{"formula": "SnRh₂Mg", "sg": "#225", "xc": "r2SCAN", "shear modulus [GPa]": 66, "tensile modulus [GPa]": 175}
{"formula": "Mg(ClO₃)₂·6H₂O", "sg": "#14", "xc": "r2SCAN+rVV10", "nearest-neighbour H–O distance [Å]": 0.97, "nearest-neighbour Cl–O distance [Å]": 1.49, "nearest-neighbour Mg–O distance [Å]": 2.04}
{"formula": "Rh₄TiIn₃", "sg": "#123", "xc": "PET-OMAD-S (machine-learned potential)", "remark": "without LO-TO splitting", "maximum zone-center phonon frequency (no LO-TO splitting) [cm⁻¹]": 232}
{"formula": "BiPtBaAs", "sg": "#63", "xc": "r2SCAN+rVV10", "reflectance at a wavelength of 450 nm [%]": 46, "reflectance at a wavelength of 550 nm [%]": 44, "reflectance at a wavelength of 633 nm [%]": 47, "reflectance at a wavelength of 650 nm [%]": 47}
{"formula": "TiHf₃CN₃", "sg": "#123", "case": "using the Hf₃ZrCN₃ cell parameters", "xc": "LDA", "near-Fermi-level density of states (DOS, window half-width ≈ 0.2 eV) [states/eV per atom]": 0.325}
{"formula": "MgSe", "sg": "R3m", "case": "+1.6% uniaxial strain along [1-100]", "xc": "PET-MAD-S 1.6+D3(BJ) (machine-learned potential)", "frequency of the lowest Γ-point optical mode (negative values denote imaginary frequencies) [cm⁻¹]": 50.66, "direction-averaged lattice contribution to the thermal conductivity at room temperature [W/(m K)]": 16.94, "lattice thermal conductivity κ⊥ (normal to c) at room temperature [W/(m K)]": 18.05, "lattice thermal conductivity κL along c at room temperature [W/(m K)]": 14.72, "isotopically pure lattice thermal conductivity κ_pure at room temperature, averaged over x, y and z [W/(m K)]": 18.48}
{"formula": "Sn₆Mn₆Tb", "sg": "#191", "xc": "r2SCAN", "ε2 at 3 eV excluding the intraband (Drude) term": 12, "ε2 at 5 eV excluding the intraband (Drude) term": 10}
{"formula": "C12H10MgO5S", "sg": "C2/c", "xc": "r2SCAN+rVV10", "⟨V_Bader⟩(Mg) [Å³]": 4.9, "⟨V_Bader⟩(H) [Å³]": 5.6, "⟨V_Bader⟩(C) [Å³]": 11.1, "⟨V_Bader⟩(O) [Å³]": 17.0, "⟨V_Bader⟩(S) [Å³]": 7.0}
{"formula": "Os2TiSi", "sg": "Fm-3m", "xc": "r2SCAN", "V/N [Å^3/atom]": 13.5}
{"formula": "Ag₂RhBa₂", "sg": "#12", "xc": "r2SCAN", "mean atoms-in-molecules (AIM) charge on Ba [e]": 1.13, "mean atoms-in-molecules (AIM) charge on Rh [e]": -0.96, "mean atoms-in-molecules (AIM) charge on Ag [e]": -0.66}
{"formula": "La4Cu4O4SSe3", "sg": "P4mm", "case": "+1.6% uniaxial strain along [110]", "xc": "PET-MAD-S 1.6 (machine-learned potential)", "E(ε) − E(0) [meV/atom]": 1.692, "stress along the uniaxial loading direction (positive for tension) [GPa]": 1.872}
{"formula": "GdVO₄ (gadolinium vanadate)", "sg": "#125", "case": "T/K = 600", "xc": "r2SCAN", "3rd-order/2nd-order force ratio in percent for thermal displacements with classical statistics": 21, "four-phonon percentage of the total scattering rate of heat-carrying phonons": 7, "tunnelling contribution as a percentage of thermal conductivity": 15}
{"formula": "K₂N₄O₃", "sg": "#26", "xc": "the Bethe-Salpeter equation (on r2SCAN's bands)", "lowest singlet exciton binding energy from the Bethe–Salpeter equation [eV]": 2.972, "offset above S1 of the lowest singlet exciton that is not optically dark [meV]": 2528, "ΔEST [meV]": 412.5}
{"formula": "Pt₃Hf₂S₇Se₃", "case": "sheet", "xc": "PBEsol", "remark": "doubtful", "VBM depth below vacuum [eV]": 5.44}
{"formula": "Co₂CsAs₂", "sg": "#139", "xc": "r2SCAN", "abs. cross section per particle volume (small sphere in water, 400–700 nm) [μm²/μm³]": 18, "abs. cross section per particle volume (small sphere in water, 700–1350 nm) [μm²/μm³]": 5.8}
{"formula": "NaCs₂Sb", "sg": "#194", "xc": "r2SCAN+rVV10", "average electron effective mass [mₑ]": 0.20}
{"formula": "Y₃Ge₅(001)/tetragonal BaTiO₃(100) stack", "xc": "r2SCAN+rVV10", "shortest nearest-neighbour distance across the interface [Å]": 1.99, "interface dipole potential step ΔV [eV]": -0.0177}
{"formula": "Fm-3m TiN(100) on Fm-3m RbBr(100)", "xc": "r2SCAN+rVV10", "remark": "this method failed a lab check: work of separation", "ideal work of separation (W_sep) [J/m^2]": 0.339}
{"formula": "ordered CdS₀.₄Te₀.₆", "sg": "#44", "xc": "PBEsol+D3", "formation enthalpy [eV/atom]": -0.42}
{"formula": "MgCdTe2", "sg": "P-4m2", "xc": "r2SCAN+rVV10 and r2SCAN", "effective e33 along the optimum direction [C/m2]": 0.14, "effective d33 along the optimum direction [pC/N]": 3.8, "max. shear d coefficient [pC/N]": 7.1, "magnitude of dh [pC/N]": 0.0, "largest longitudinal piezoelectric voltage constant [mV m/N]": 48.6, "max. coupling kt² [%]": 0.4}
{"formula": "Al₆PtCuRu₄", "sg": "#12", "xc": "r2SCAN", "V/N [Å^3/atom]": 13.3}
{"formula": "In₅Ru₆Ta", "sg": "#65", "xc": "r2SCAN", "DOS(EF) (with SOC) [per eV per atom]": 0.60}
{"formula": "Ca7TaSi2N9", "sg": "P21/m", "xc": "r2SCAN", "Ta 5d electron count per atom (filled states)": 2.9, "VBM-referenced center of mass of the occupied Ta 5d partial DOS [eV]": -2.73, "Si 3p electron count per atom (filled states)": 1.1, "VBM-referenced center of mass of the occupied Si 3p partial DOS [eV]": -3.95, "N 2p electron count per atom (filled states)": 4.6, "VBM-referenced center of mass of the occupied N 2p partial DOS [eV]": -1.99}
{"formula": "GaPdSrSi₂", "sg": "#119", "xc": "r2SCAN", "remark": "metallic, and in good metals electrons carry most of the heat", "K/μ": 2.11, "speed of sound (longitudinal) [km/s]": 5.09, "transverse sound velocity [km/s]": 2.74, "Debye-averaged speed of sound [km/s]": 3.06, "Debye temperature θD [K]": 344, "amorphous limit of the lattice thermal conductivity [W/(m K)]": 0.84}